We ran HSE on Sr₂HgSbAs (Cmc2₁, No. 36) and found that its calculated Eg (direct) is 0.46 eV, its calculated band gap with SOC is 0.34 eV and its calculated minimum vertical band gap in the presence of SOC is 0.34 eV.
We ran HSE on MgVSiO₄ (P4₁22, No. 91) and found that its calculated Eg (direct) is 4.00 eV.
We ran GW (G₀W₀@r²SCAN) on AgScSe₂ (P3̄m1, No. 164) and found that its calculated Eg (direct) is 2.38 eV, its quasiparticle renormalization factor Z at the VBM is 0.77, its renormalisation factor Z at the conduction-band minimum is 0.74, its calculated band gap with SOC is 1.61 eV and its calculated minimum vertical band gap in the presence of SOC is 2.36 eV.
We ran HSE on K₅AgP₂ (P6₃/mmc, No. 194) and found that its calculated Eg (direct) is 1.26 eV and its calculated band gap with SOC is 1.19 eV.
We ran HSE on Cd₃Te₂Se (Cc, No. 9) and found that its calculated Eg (direct) is 1.46 eV and its calculated band gap with SOC is 1.22 eV.
When Rb2CuBr7 (I4/mmm) is calculated with HSE, the calculated Eg (direct) is 1.10 eV and the calculated band gap with SOC is 1.08 eV.
We ran r²SCAN on BaCaTi2O6 (Amm2) and found that its calculated Eg (direct) is 3.26 eV.
We ran HSE on K3ScNp2O9 (P-3m1) and found that its calculated Eg (direct) is 3.59 eV.